We ran DFT (r2SCAN) on Zr3RhAu2Zn3 in No. 189 and found that its small-sphere absorption in water over the 400–700 nm range is 13 μm²/μm³ and its small-sphere absorption in water over the 700–1350 nm range is 6.5 μm²/μm³.

We ran r2SCAN+U+rVV10 on K3Mn2I2Cl5 in I4/mmm and found that its occupation n_3p per K atom is 6.0, its occupied K 3p band center relative to the valence band maximum is -12.48 eV, its occupation n_3d per Mn atom is 5.2, its occupied Mn 3d band center relative to the valence band maximum is -3.02 eV, its occupation n_5p per I atom is 5.7 and its occupied I 5p band center relative to the valence band maximum is -0.75 eV.

We ran r2SCAN with spin–orbit coupling on ordered GeSe0.25S0.75 in No. 2 (remark: The undoped crystal's own electrons and holes change the coefficient by 10 μV/K or more up to 10¹⁸ per cm³ at 900 K, and the second set's often at heavier doping and lower temperature too. Those values hang on the gap, and on giving electrons and holes the same relaxation time. r2SCAN usually makes a gap too narrow. HSE06 gives these bands a gap of 1.60 eV) and found that its Seebeck coefficient α at 600 K without doping is -561 uV/K and its Seebeck coefficient α at 900 K without doping is -379 uV/K.

We ran hybrid DFT (HSE06) on Mg3CdHg2Se2Te4 in P1 and found that its cell volume per atom is 32.1 A^3/atom.

When CrMnRhZn in No. 216 is calculated with DFT (r2SCAN), the unscreened Drude ħω_p is 4.62 eV, the lowest plasmon energy is 9.05 eV, the Q_LSP (−ε′/ε″) at 633 nm is 0.05, the percentage of solar radiation absorbed by an opaque slab is 44 %, the visible transmittance T_vis at a film thickness of 10 nm is 29 % and the mean interband ε″ (800–2500 nm) is 30.

We ran r2SCAN+rVV10 on Sr2OI2 in No. 72 (at 300 K) and found that its median mean free path Λ of thermal energy carriers is 3.5 nm, its median speed of heat-carrying phonons is 1.6 km/s and its median relaxation time of heat-carrying phonons is 2.7 ps.

We ran DFT (r2SCAN) on CaLa2ZrO6 in No. 148 and found that its hole–LO-phonon Fröhlich coupling αh is 5.14, its hole polaron stabilization energy is 313 meV and its effective LO phonon energy ħω_LO is 57 meV.

We ran r2SCAN+U and HSE06 on BiNi2FeO6 in R3 and found that its strongest infrared line wavenumber is 432 cm^-1, its IIR of the strongest band is 1769 km/mol, its sum of IR intensities is 7036 km/mol and its highest polar LO phonon frequency is 626 cm^-1.